{"compound": "Ti₂Ni₃Pt₃", "space_group": "Pmmm, no. 47", "method": "r²SCAN", "elastic modulus c11 [GPa]": 348, "elastic modulus c12 [GPa]": 181, "elastic modulus c13 [GPa]": 175, "elastic modulus c22 [GPa]": 357, "elastic modulus c23 [GPa]": 178, "elastic modulus c33 [GPa]": 347}
{"compound": "NiPtP", "space_group": "P21/m", "method": "r²SCAN", "elastic modulus c44 [GPa]": 86.2, "elastic modulus c55 [GPa]": 68.0, "elastic modulus c66 [GPa]": 72.6, "elastic modulus c15 [GPa]": 61.3, "elastic modulus c25 [GPa]": 11.3, "elastic modulus c35 [GPa]": 41.7}
{"compound": "Fe7Al4Ge6", "space_group": "Im-3m", "method": "r²SCAN", "elastic modulus c11 [GPa]": 240, "elastic modulus c12 [GPa]": 86.1, "elastic modulus c44 [GPa]": 73.3}
{"compound": "CuIn₂SeS₃", "space_group": "P1, no. 1", "method": "r²SCAN", "elastic modulus c24 [GPa]": -0.2, "elastic modulus c25 [GPa]": -1.4, "elastic modulus c26 [GPa]": 2.2, "elastic modulus c34 [GPa]": -1.6, "elastic modulus c35 [GPa]": -0.3, "elastic modulus c36 [GPa]": 0.6}
{"compound": "C₁₄H₈ClCuN₅O₄", "space_group": "Cc, no. 9", "method": "r2SCAN+rVV10", "elastic modulus c11 [GPa]": 23.6, "elastic modulus c12 [GPa]": 17.1, "elastic modulus c13 [GPa]": 12.2, "elastic modulus c22 [GPa]": 31.2, "elastic modulus c23 [GPa]": 16.0, "elastic modulus c33 [GPa]": 17.6}
{"compound": "Ni5Pt", "space_group": "P4/mmm", "method": "r²SCAN", "elastic modulus c11 [GPa]": 355, "elastic modulus c12 [GPa]": 149, "elastic modulus c13 [GPa]": 183, "elastic modulus c33 [GPa]": 268, "elastic modulus c44 [GPa]": 141, "elastic modulus c66 [GPa]": 83.5}
{"compound": "MnAu₅Zn₆", "space_group": "Immm, no. 71", "method": "r²SCAN", "elastic modulus c44 [GPa]": 44.5, "elastic modulus c55 [GPa]": 25.2, "elastic modulus c66 [GPa]": 49.7}
{"compound": "VCr₂B₄", "space_group": "Immm, no. 71", "method": "r²SCAN", "elastic modulus c44 [GPa]": 230, "elastic modulus c55 [GPa]": 240, "elastic modulus c66 [GPa]": 260}